Calculations on bismuth copper manganese sulfide (Bi2CuMnS5) [Cmc2_1, orthorhombic] with r2SCAN yield a resistivity × MFP, worst axis of 359 ×10⁻¹⁶ Ω m² and a degree of transport spin polarisation of 100 %. Calculations on magnesium zinc sulfide (MgZn2S3) [Imm2, orthorhombic] with r2SCAN (remark: signs depend on the cell's orientation) yield a second-order nonlinear coefficient d31 of -6.16 pm/V, a second-order nonlinear coefficient d32 of 5.76 pm/V and a second-order nonlinear coefficient d33 of -0.47 pm/V.